{"formula": "BaYIn₂", "sg": "P4/mmm", "xc": "PBEsol", "lowest zone-centre optic mode frequency (negative when imaginary) [cm⁻¹]": 70.63}
{"formula": "K₂CuPu₃O₁₂", "sg": "C2/m", "xc": "r2SCAN", "energy above the convex hull [meV/atom]": 76, "cohesion energy [eV per atom]": 4.97, "ρ_calc [g cm⁻³]": 6.05, "DFT+SOC formation energy [eV per atom]": -2.309}
{"formula": "C₈H₁₂N₂O₃", "sg": "P-1", "xc": "r²SCAN+rVV10", "energy above the convex hull [meV/atom]": 200, "cohesion energy [eV per atom]": 4.62, "ρ_calc [g cm⁻³]": 1.46}
{"formula": "barium nitridoborate", "sg": "P2₁2₁2₁", "xc": "r2SCAN", "VB1–VB2 splitting [eV]": 0.00}